Simulation summary

| compound | space group | system | method | median mean free path of heat-carrying phonons [nm] | median vg (heat carriers) [km/s] | median phonon lifetime (heat-carrying modes) [ps] |
|---|---|---|---|---|---|---|
| ZnSiP | C2/m, No. 12 | at 600 K | r²SCAN | 13 | 3.4 | 3.3 |
| Sc₂SrS₄ | Pnma, No. 62 | at 600 K | r²SCAN | 11 | 3.0 | 3.2 |
| Cu2CdGeTe3Se | Cm | at 300 K | r²SCAN+rVV10 | 110 | 1.9 | 52 |
| AgLa₃GeTe₇ | P6₃, No. 173 | at 300 K | r²SCAN+rVV10 | 38 | 1.7 | 22 |
| ordered Hg₀.₅Cd₀.₅Te | Cm, No. 8 | at 300 K | r²SCAN+rVV10 | 14 | 1.4 | 9.5 |
| CuFeF6 | R-3 | at 300 K | r²SCAN+U | 18 | 3.1 | 5.9 |
| MoMg₃O₆ | R3, No. 146 | at 600 K | r²SCAN | 15 | 4.1 | 2.9 |
| monoclinic tungstic oxide | P2₁/c, No. 14 | at 600 K | r²SCAN | 5.4 | 2.8 | 1.7 |
| Co4N | Pm-3m | at 600 K | r²SCAN | 4.3 | 3.3 | 1.4 |
| Er2Cu(SO4)2(TeO3)2 | P-1 | at 600 K | r²SCAN | 7.5 | 2.3 | 3.2 |
| AlPSe₃S | P1, No. 1 | at 300 K | r²SCAN+rVV10 | 43 | 2.1 | 19 |
| GaScSr₂S₅ | Cmc2₁, No. 36 | at 600 K | r²SCAN | 9.4 | 2.5 | 4.1 |
| 4H-tin(IV) sulfide | P6₃mc, No. 186 | at 600 K | r²SCAN+rVV10 | 27 | 3.0 | 7.2 |
| AlCoO₃ | R3̄, No. 148 | at 300 K | r²SCAN+U | 85 | 5.2 | 14 |
| BaAs₂O₆ | P3̄1m, No. 162 | at 300 K | r²SCAN | 21 | 3.2 | 8.9 |
| Cr₃Se₃S | Cm, No. 8 | at 600 K | r²SCAN | 11 | 2.5 | 4.2 |